formula	space group	functional	cell volume V (Z = 1) [Å³]
FeIr3Al2	P-3m1	MACE-MPA-0 (machine-learned potential)	82.91